DFT results

WV2 (space group No. 164); TM; unit cell volume: 42.54 Å³; number of atoms in the cell: 3; volume per atom: 14.18 Å³
HfSSe (space group No. 8); PET-OMat-S+D3(BJ) (machine-learned potential); cell volume (30 atoms): 690.0 Å³
Al5Ni (space group No. 140); r2SCAN; unit-cell volume (Z = 4): 371.3 Å³
Ti4Ge3Si (space group P21/m); r2SCAN; cell volume: 250.1 Å³; number of formula units Z: 2; volume per atom: 15.63 Å³
Ni2Sc2Si (space group No. 71); HSE12s; unit cell volume: 151.8 Å³; number of atoms in the cell: 10
SnRh3B (space group No. 221); r2SCAN; unit cell volume (Z = 1): 69.55 Å³; volume per atom: 13.91 Å³
CaSrNBr (space group No. 186); PBEsol; cell volume (8 atoms): 173.9 Å³
TlPbBO3 (space group P3); r2SCAN; unit cell volume (6 atoms): 121.3 Å³; volume per atom: 20.22 Å³
ZnPbO2 (space group No. 31); r2SCAN+rVV10; volume of the conventional unit cell: 126.5 Å³; number of atoms in the cell: 8; volume per atom: 15.81 Å³
RhTe6I3 (space group No. 167); r2SCAN+rVV10; cell volume V (hexagonal axes, Z = 6): 2062 Å³
LiPO2F2 (space group No. 113); rev-vdW-DF2; cell volume V: 160.1 Å³; number of formula units Z: 2
SnSc4N2S (space group No. 187); vdW-DF2; volume of the unit cell: 133.6 Å³; number of atoms in the cell: 8